Simulation summary

| Formula | Symmetry | Functional | Result |
|---|---|---|---|
| Mg6AgZn2 | No. 164 | r2SCAN meta-GGA | mean Bader charge (Mg) 1.18 e; mean Bader charge (Ag) -1.95 e; mean Bader charge (Zn) -2.57 e |
| Ba6Co6O16F | No. 8 | r2SCAN+U | mean Bader charge (Ba) 1.62 e; mean Bader charge (Co) 1.59 e; mean Bader charge (O) -1.15 e; mean Bader charge (F) -0.86 e |
| RhPt4Cu7 | No. 164 | r2SCAN meta-GGA | mean Bader charge (Rh) -0.20 e; mean Bader charge (Pt) -0.33 e; mean Bader charge (Cu) 0.22 e |
| KNa2Mg2H7 | No. 139 | r2SCAN+rVV10 | mean Bader charge (K) 0.77 e; mean Bader charge (Na) 0.86 e; mean Bader charge (Mg) 1.65 e; mean Bader charge (H) -0.83 e |